Ba2Ca3Sb4 (P21/c) by r²SCAN+rVV10 and r²SCAN -> strongest infrared line 174 cm-1, strongest infrared line's intensity 352 km/mol, total infrared intensity 2094 km/mol, highest polar longitudinal frequency 223 cm-1